According to r2SCAN, LaYCo₂Ge₄ (Amm2) has a magnetic moment of 0.00 μB/atom.

At the PET-OMat-S (machine-learned potential) level, CoIr₂NiSi₂ (I4̄) shows a shear modulus (Hill average) of 56.57 GPa, a Young's modulus (Hill average) of 155.2 GPa, a highest zone-centre vibration of the computed cell of 441.6 cm⁻¹, an energy of mixing from Ir3NiSi2 and Co3NiSi2 in the P-4m2 structure of 18.56 meV/atom, a Poisson's ratio (Hill average) of 0.372 and a longitudinal speed of sound in a polycrystal of 4.994 km/s.

At the r2SCAN with HSE06 band edges level, O vacancy in tetragonal zircon BiVO4 (I41/amd) (remark: further charges may be stable) shows a unpaired electrons (charge +2) of 0.00, a unpaired electrons (charge +1) of 1 and a unpaired electrons (charge 0) of 0.00.

According to r2SCAN, La₂Pd₄CuAl₃ (P4̄m2) has a field gradient Vzz (La) of -3.67 ×10²¹ V/m², a field gradient's asymmetry (La) of 0.37, a quadrupole coupling size (La) of 18.3 MHz, a highest NQR line (La) of 3.86 MHz, a field gradient Vzz (Cu) of 1.92 ×10²¹ V/m² and a field gradient's asymmetry (Cu) of 0.00.

At the PBEsol+DMFT level, BaCa₃Sr₂Fe₂O₁₂ (P4̄) shows a largest lasting moment of a d shell in the paramagnet of 2.662 μB and a largest instantaneous moment of a d shell of 2.985 μB.

According to a photovoltaic cell's simulation (drift-diffusion, with HSE06's gap and AMSET on r2SCAN's bands), ZnGaAlAs2Se (P3m1) (light: 638, lifetime: 1, gap: HSE06, bands: semilocal) has a cell efficiency under the laser at 638 nm of 55.5 %, an open-circuit voltage under the laser at 638 nm of 1.33 V, a short-circuit current per watt under the laser at 638 nm of 495 mA/W and a fill factor under the laser at 638 nm of 85 %.

At the PBEsol + spin-orbit coupling level, dyscrasite (Ag₃Sb) (Pmm2) shows a highest phonon energy of 19 meV.

According to r2SCAN, Y₂MnCu₃Ga₄ (P4̄m2) has a theoretical band gap of 0.00 eV.

According to r2SCAN + spin-orbit coupling, ThSe3 (P21/m) (remark: The undoped crystal's own electrons and holes change the coefficient by 10 μV/K or more up to 10¹⁸ per cm³ at 900 K, and the second set's often at heavier doping and lower temperature too. Those values hang on the gap, and on giving electrons and holes the same relaxation time. r2SCAN usually makes a gap too narrow. HSE06 gives these bands a gap of 2.04 eV) has a undoped carriers of each sign (900 K) of 5.6e+16 per cm³.

At the PBEsol level, the (110) face of W₅Mo (P4/mmm) (film thickness 6.7 Å) shows a work function of 4.94 eV.

At the r2SCAN level, NaPbIrH₆ (P3m1) (remark: without LO-TO splitting) shows a highest zone-center phonon of 2067 cm-1.

According to r2SCAN+rVV10, C₁₁H₈IN₃O₂ (P1̄) has a nearest neighbours (C–I) of 2.07 Å.